Computed values

crystal  space group  theory  result
Zr2V3Ge4  P21/c  r2SCAN  energy above hull (E_hull) 0.0 meV atom⁻¹; cohesive energy of the solid 5.22 eV per atom; D(EF) 0.49 per eV per atom; Sommerfeld parameter γ from the bare DOS at EF 10.35 mJ/(mol K²); mass per unit volume 7.27 g cm⁻³
Li3Ni(PO4)2  C2/m  r2SCAN+U  energy above hull (E_hull) 75 meV atom⁻¹; D(EF) 0.19 per eV per atom; Sommerfeld parameter γ from the bare DOS at EF 6.3 mJ/(mol K²); mass per unit volume 3.37 g cm⁻³
Nb5Te8  P312, no. 149  r2SCAN+rVV10  energy above hull (E_hull) 20 meV atom⁻¹; cohesive energy of the solid 4.68 eV per atom; D(EF) 0.31 per eV per atom; Sommerfeld parameter γ from the bare DOS at EF 9.4 mJ/(mol K²); mass per unit volume 7.35 g cm⁻³; formation energy with SOC -0.528 eV per atom
LaCoNi  Imma  r2SCAN  energy above hull (E_hull) 77 meV atom⁻¹; cohesive energy of the solid 4.54 eV per atom; D(EF) 0.61 per eV per atom; Sommerfeld parameter γ from the bare DOS at EF 4.29 mJ/(mol K²); mass per unit volume 7.28 g cm⁻³
Sr2Pt3CuSn4  P-4m2  r2SCAN  energy above hull (E_hull) 17 meV atom⁻¹; cohesive energy of the solid 4.50 eV per atom; D(EF) 0.42 per eV per atom; Sommerfeld parameter γ from the bare DOS at EF 9.8 mJ/(mol K²); mass per unit volume 9.39 g cm⁻³; formation energy with SOC -0.718 eV per atom
CrIr2Ru  Pmm2, no. 25  r2SCAN  energy above hull (E_hull) 2 meV atom⁻¹; cohesive energy of the solid 6.19 eV per atom; D(EF) 0.55 per eV per atom; Sommerfeld parameter γ from the bare DOS at EF 5.16 mJ/(mol K²); mass per unit volume 16.4 g cm⁻³; formation energy with SOC -0.189 eV per atom
CCuTi3  Cmcm, no. 63  r2SCAN  energy above hull (E_hull) 16 meV atom⁻¹; cohesive energy of the solid 5.61 eV per atom; D(EF) 0.57 per eV per atom; Sommerfeld parameter γ from the bare DOS at EF 6.70 mJ/(mol K²); mass per unit volume 5.38 g cm⁻³
Ni2Rh3Ir  P4/mmm  r2SCAN  energy above hull (E_hull) 41 meV atom⁻¹; cohesive energy of the solid 5.43 eV per atom; D(EF) 1.03 per eV per atom; Sommerfeld parameter γ from the bare DOS at EF 14.52 mJ/(mol K²); mass per unit volume 13.23 g cm⁻³; formation energy with SOC 0.022 eV per atom
Ru3Al2Sn  P4/mmm  r2SCAN  energy above hull (E_hull) 29 meV atom⁻¹; cohesive energy of the solid 5.38 eV per atom; D(EF) 0.70 per eV per atom; Sommerfeld parameter γ from the bare DOS at EF 9.90 mJ/(mol K²); mass per unit volume 9.22 g cm⁻³; formation energy with SOC -0.485 eV per atom
CaHfZn17  R3m, no. 160  r2SCAN  energy above hull (E_hull) 32 meV atom⁻¹; cohesive energy of the solid 1.93 eV per atom; D(EF) 0.23 per eV per atom; Sommerfeld parameter γ from the bare DOS at EF 10.5 mJ/(mol K²); mass per unit volume 7.68 g cm⁻³; formation energy with SOC -0.166 eV per atom
Rh6V7  R-3m, no. 166  r2SCAN  energy above hull (E_hull) 197 meV atom⁻¹; cohesive energy of the solid 5.26 eV per atom; D(EF) 0.78 per eV per atom; Sommerfeld parameter γ from the bare DOS at EF 23.9 mJ/(mol K²); mass per unit volume 8.79 g cm⁻³
PaPo2  Immm, no. 71  r2SCAN+rVV10  energy above hull (E_hull) 0.0 meV atom⁻¹; cohesive energy of the solid 4.61 eV per atom; D(EF) 0.51 per eV per atom; Sommerfeld parameter γ from the bare DOS at EF 3.60 mJ/(mol K²); mass per unit volume 10.77 g cm⁻³; formation energy with SOC -0.598 eV per atom
Au6Cu2Pd  C2/m, no. 12  r2SCAN  energy above hull (E_hull) 7 meV atom⁻¹; cohesive energy of the solid 3.67 eV per atom; D(EF) 0.30 per eV per atom; Sommerfeld parameter γ from the bare DOS at EF 6.39 mJ/(mol K²); mass per unit volume 16.4 g cm⁻³; formation energy with SOC -0.072 eV per atom
Nb6Ru5Cu  Immm  r2SCAN  energy above hull (E_hull) 102 meV atom⁻¹; cohesive energy of the solid 6.34 eV per atom; D(EF) 0.90 per eV per atom; Sommerfeld parameter γ from the bare DOS at EF 25.4 mJ/(mol K²); mass per unit volume 9.96 g cm⁻³
AlBa2Sn4Zn3  P-4m2, no. 115  r2SCAN  energy above hull (E_hull) 8 meV atom⁻¹; cohesive energy of the solid 2.96 eV per atom; D(EF) 0.19 per eV per atom; Sommerfeld parameter γ from the bare DOS at EF 4.5 mJ/(mol K²); mass per unit volume 6.21 g cm⁻³; formation energy with SOC -0.448 eV per atom
A-site-ordered perovskite Cu3Mn4O12Y  -  r2SCAN+U  energy above hull (E_hull) 11 meV atom⁻¹; D(EF) 0.17 per eV per atom; Sommerfeld parameter γ from the bare DOS at EF 8.0 mJ/(mol K²); mass per unit volume 6.01 g cm⁻³